DFT results

1. Rb<sub>2</sub>K<sub>2</sub>TiSiF<sub>12</sub> (P-3m1): r2SCAN volume of the unit cell 266.2 Å³, number of formula units Z 1, volume per atom 14.79 Å³
2. Sr6CuZn5 (Cmmm): r2SCAN volume of the unit cell 691.0 Å³, number of atoms in the cell 24
3. CoMnO<sub>2</sub>F<sub>2</sub> (Cmmm): r2SCAN+rVV10 (remark: not the ground state) volume of the unit cell (Z = 2) 126.0 Å³
4. Sn4S3SeTe4 (P3m1): rVV10 volume of the unit cell 341.7 Å³, number of formula units Z 1, volume per atom 28.47 Å³
5. karrooite (MgTi2O5) (Cmcm): r2SCAN+D3 volume of the unit cell 360.0 Å³, number of atoms in the cell 32
6. Hf<sub>2</sub>SnSiO<sub>8</sub> (I-4m2): r2SCAN volume of the unit cell 284.4 Å³, number of formula units Z 2
7. NbTaC<sub>2</sub> (R-3m): vdW-DF-cx volume of the unit cell (hexagonal axes) 133.1 Å³, number of formula units Z 3, volume per atom 11.09 Å³
8. NdZnAsO (R-3m): r2SCAN volume of the unit cell (hexagonal axes) 455.5 Å³, number of formula units Z 6, volume per atom 18.98 Å³
9. Al3InN4 (Pm-3m): PBE+rVV10L volume of the unit cell 78.25 Å³, number of formula units Z 1, volume per atom 9.781 Å³
10. AuLi2Cl3 (Cmcm): PBEsol volume of the unit cell 442.1 Å³, number of formula units Z 4, volume per atom 18.42 Å³
11. Ag<sub>4</sub>GeSiSb<sub>4</sub> (Amm2): PBE volume of the unit cell 499.0 Å³, number of formula units Z 2, volume per atom 24.95 Å³
12. calcium dicarbide (CaC<sub>2</sub>) (I4/mmm): vdW-DF-cx volume of the unit cell (6 atoms) 93.12 Å³
13. carborundum (SiC) (Cm): Tersoff (force field) (remark: doubtful: it relaxed to a cell whose proportions differ from the given one's by over 8%) volume of the unit cell 127.3 Å³, number of formula units Z 6, volume per atom 10.61 Å³
14. CaB<sub>2</sub>MnO<sub>6</sub> (R-3): PBE+U volume of the unit cell (hexagonal axes, Z = 3) 312.9 Å³, volume per atom 10.43 Å³
15. La<sub>3</sub>Th<sub>9</sub>Sb<sub>13</sub>Te<sub>3</sub> (R3): r2SCAN+rVV10 volume of the unit cell (hexagonal axes, Z = 3) 2559 Å³
16. TcO<sub>3</sub>·H<sub>2</sub>O (Cm): r2SCAN volume of the unit cell 149.2 Å³, number of atoms in the cell 14
17. K<sub>2</sub>TeSe<sub>2</sub> (Imm2): r2SCAN volume of the unit cell (10 atoms) 317.6 Å³, volume per atom 31.76 Å³
18. Cu2ZnGeS4 (Ama2, No. 40): HSE06 volume of the unit cell 604.1 Å³, number of atoms in the cell 32
19. Hf<sub>2</sub>ZrS<sub>6</sub> (C2/m): PET-OMat-S+D3(BJ) (machine-learned potential) volume of the unit cell (18 atoms) 389.1 Å³
20. Pt<sub>2</sub>Br<sub>3</sub>F<sub>5</sub> (P2<sub>1</sub>): rev-vdW-DF2 volume of the unit cell (20 atoms) 371.8 Å³
21. ordered Zr<sub>0.5</sub>Ti<sub>0.5</sub>N (Cmmm): PBEsol volume of the unit cell 339.1 Å³, number of atoms in the cell 32
22. Ti<sub>8</sub>MnPd<sub>3</sub> (P4/mmm): r2SCAN volume of the unit cell (Z = 1) 189.5 Å³
23. HfSSe (P3m1): r2SCAN+D3(BJ) volume of the unit cell 285.2 Å³, number of formula units Z 4
24. Y<sub>2</sub>TiSnO<sub>7</sub> (Imma): r2SCAN volume of the unit cell (Z = 4) 538.1 Å³
25. MgZnO<sub>2</sub> (P4/mmm): PET-OMat-S (machine-learned potential) volume of the unit cell 39.77 Å³, number of formula units Z 1, volume per atom 9.942 Å³
26. Pd<sub>2</sub>TiIn (Fm-3m): PET-OMATPES (a learned potential that was trained on r2SCAN), at its own relaxed structure and not DFT's volume of the unit cell (16 atoms) 263.4 Å³
27. Ga4SbAs3 (P63mc): PBEsol volume of the unit cell 385.3 Å³, number of formula units Z 2, volume per atom 24.08 Å³
28. Ni<sub>2</sub>In (P-3m1): mBEEF volume of the unit cell (6 atoms) 80.52 Å³
29. W2NiIr4Ga (I4/mmm): r2SCAN volume of the unit cell (Z = 2) 225.3 Å³, volume per atom 14.08 Å³
30. MnPt<sub>2</sub>Al<sub>4</sub> (R-3m): r2SCAN volume of the unit cell (hexagonal axes, 21 atoms) 323.0 Å³
31. orthorhombic gadolinium ferrite: AM05 volume of the unit cell (Z = 4) 216.2 Å³
32. potassium aluminium molybdate (KAlMo<sub>2</sub>O<sub>8</sub>) (P-4): r2SCAN volume of the unit cell 251.0 Å³, number of formula units Z 1